Simulation summary

La2HfZrP4 (P2/m) by r²SCAN -> nearest neighbours (Hf–P) 2.68 Å, nearest neighbours (Zr–P) 2.70 Å, nearest neighbours (La–P) 2.94 Å
Tl2MnGaSe4 (I-4) by r²SCAN+rVV10 -> nearest neighbours (Ga–Se) 2.41 Å, nearest neighbours (Mn–Se) 2.42 Å, nearest neighbours (Tl–Se) 3.16 Å